ScInGaN3 in Cm / GGA-PBEsol / volume of the conventional unit cell: 272.9 Å³ / number of formula units Z: 4
LiRuO3 in R-3 / SevenNet-l3i5 (machine-learned potential) / volume of the conventional unit cell (hexagonal axes, 30 atoms): 328.5 Å³ / volume per atom: 10.95 Å³
TlAlF6 in R-3 / r2SCAN+rVV10 / volume of the conventional unit cell (hexagonal axes, Z = 3): 293.8 Å³
Cd2SSe in I-42d / N12 / volume of the conventional unit cell: 424.8 Å³ / number of formula units Z: 4
Mg2Hf3Ta2N8H2 in R-3m / r²SCAN / volume of the conventional unit cell (hexagonal axes): 535.5 Å³ / number of formula units Z: 3
AgAu2InSb2 in P-4m2 / TM / volume of the conventional unit cell (6 atoms): 138.7 Å³
La2Sc2Si3 in P-6m2 / GGA-PBEsol / volume of the conventional unit cell: 196.6 Å³ / number of atoms in the cell: 7
CaZrSi2 in Amm2 / MACE-MPA-0 (machine-learned potential) / volume of the conventional unit cell: 159.2 Å³ / number of formula units Z: 2
calcium chloride iodide (CaICl) in P213 / r²SCAN / volume of the conventional unit cell (12 atoms): 382.8 Å³
BaSr3Fe4O11 in Cmmm / r2SCAN+U / volume of the conventional unit cell: 473.1 Å³ / number of formula units Z: 2
Ba3La4O9 in R-3 / GGA-PBEsol / volume of the conventional unit cell (hexagonal axes): 930.4 Å³ / number of atoms in the cell: 48
Mo4Cr3WMn4Al4 in P-43m / SevenNet-l3i5 (machine-learned potential) / volume of the conventional unit cell (16 atoms): 213.8 Å³
coesite (silica) in C2/c / non-SCC DFTB (tight binding) / volume of the conventional unit cell: 528.7 Å³ / number of formula units Z: 16 / volume per atom: 11.01 Å³
SrMg2CO in P3m1 / MACE-MPA-0+D3(BJ) (machine-learned potential) / volume of the conventional unit cell (5 atoms): 75.48 Å³
Li3N in P6/mmm / BEEF-vdW / volume of the conventional unit cell: 44.80 Å³ / number of atoms in the cell: 4
LiNiO6Cl in P312 / GGA-PBE / volume of the conventional unit cell: 89.72 Å³ / number of formula units Z: 1 / volume per atom: 9.969 Å³
Pb2Si3C3Sn2 in R3m / DFT-LDA / volume of the conventional unit cell (hexagonal axes): 531.0 Å³ / number of formula units Z: 3
Zr3Mn4Si4 in Immm / r²SCAN / volume of the conventional unit cell (Z = 2): 342.8 Å³ / volume per atom: 15.58 Å³
LaNiZn in C2/m / r²SCAN / volume of the conventional unit cell (Z = 4): 238.8 Å³
HfNi7 in P-6m2 / GGA-PBEsol / volume of the conventional unit cell: 91.33 Å³ / number of atoms in the cell: 8
Sn2Pb3Se2Te3 in R-3m / GGA-PBEsol / volume of the conventional unit cell (hexagonal axes, 30 atoms): 913.1 Å³ / volume per atom: 30.44 Å³
LiNiPO4·3H2O in P3 / r2SCAN+U+rVV10 / volume of the conventional unit cell (16 atoms): 125.8 Å³ / volume per atom: 7.860 Å³
MnSO4 in Cmcm / DFT-LDA / volume of the conventional unit cell: 272.9 Å³ / number of atoms in the cell: 24 / volume per atom: 11.37 Å³
Co2Pt2Ni3 in R-3m / GGA-PBEsol / volume of the conventional unit cell (hexagonal axes, 21 atoms): 253.6 Å³